First-principles data

crystal	symmetry	functional	ratio of absorption cross-section to particle volume for a small sphere suspended in water at wavelengths of 400 to 700 nm [μm²/μm³]	ratio of absorption cross-section to particle volume for a small sphere suspended in water at wavelengths of 700 to 1350 nm [μm²/μm³]
InIrSr₃	No. 59	r2SCAN	26	9.1
Al₂Ga₆Sc	No. 14	r2SCAN	8.1	2.1
Hf4Ga3	P6/mmm	r2SCAN	12	4.1
In₅RuY₃	No. 189	r2SCAN	13	6.6
AgAl₄Zn₅	No. 12	r2SCAN	6.8	1.1
CrFe	Cmme	r2SCAN	9.2	3.5
ZrTeSeS	P21/m	r2SCAN+rVV10	8.9	1.7
Ag₃Bi₂Sr	No. 12	r2SCAN+rVV10	12	4.1
AuCu₃Sn	No. 198	r2SCAN	21	1.8
GaSm₃	No. 221	r2SCAN	17	3.8
CaGa₅Ni₂	No. 71	r2SCAN	16	4.2
Ga₂Lu	No. 74	r2SCAN	11	5.6